First-principles data

- trigonal Co$_2$AlSi$_2$(01$\bar{1}$1)/monoclinic MoO$_2$(10$\bar{1}$) interface: r2SCAN+rVV10 work of separation (WoS) 1.78 J/m^2, minimum interfacial distance 1.66 angstrom, work function of Co$_2$AlSi$_2$ minus that of MoO$_2$ -0.145 eV
- cubic Dy$_2$O$_3$(110)/cubic ZrO$_2$(110) interface: r2SCAN+rVV10 work of separation (WoS) 3.28 J/m^2, minimum interfacial distance 2.09 angstrom, interface dipole -0.950 eV
- orthorhombic Rb$_2$ZnCl$_4$(001)/hexagonal MoTe$_2$(0001) interface: r2SCAN+rVV10 work of separation (WoS) 0.224 J/m^2, minimum interfacial distance 3.57 angstrom, interface dipole -0.216 eV
- trigonal TiTe$_2$(0001)/bcc Na(111) interface: r2SCAN+rVV10 work of separation (WoS) 1.04 J/m^2, minimum interfacial distance 3.05 angstrom, work function of TiTe$_2$ minus that of Na 2.44 eV
- P21/c SrNb2O6(010) on Pm-3m CsPbCl3(110): r2SCAN+rVV10 work of separation (WoS) 0.702 J/m^2, minimum interfacial distance 2.56 angstrom, interface dipole -0.168 eV
- cubic YPt$_3$(110)/monoclinic InGa$_3$N$_4$(010) [wurtzite (11-20)] interface: r2SCAN+rVV10 (remark: this method failed a lab check: work of separation) work of separation (WoS) 2.43 J/m^2
- P63/mcm Sc5Si3(0001) on Fm-3m Ac(111): r2SCAN+rVV10 work of separation (WoS) 1.97 J/m^2, minimum interfacial distance 3.14 angstrom, work function of Sc$_5$Si$_3$ minus that of Ac 1.10 eV
- rhombohedral MgCN$_2$(01$\bar{1}$2)/tetragonal SnO$_2$(110) interface: r2SCAN+rVV10 work of separation (WoS) 0.828 J/m^2, minimum interfacial distance 2.01 angstrom, interface dipole -0.766 eV
- cubic ZnS(111)B/trigonal ZrS$_2$(0001) interface, fit 2: r2SCAN+rVV10 work of separation (WoS) 0.501 J/m^2, minimum interfacial distance 2.30 angstrom, interface dipole 0.0404 eV
- cubic GaAs(100)/monoclinic ZnAs$_2$(100) interface: r2SCAN+rVV10 work of separation (WoS) 1.15 J/m^2, minimum interfacial distance 2.41 angstrom, interface dipole 1.07 eV
- tetragonal AgInS$_2$(101)/tetragonal InGaSb$_2$(100) [zincblende (110)] interface: r2SCAN+rVV10 work of separation (WoS) 0.74 J/m^2, minimum interfacial distance 2.56 angstrom, interface dipole 0.84 eV
- tetragonal CuGaTe$_2$(110)/orthorhombic Si$_2$CN$_4$(100) interface: r2SCAN+rVV10 work of separation (WoS) 0.81 J/m^2, minimum interfacial distance 1.91 angstrom, interface dipole -0.71 eV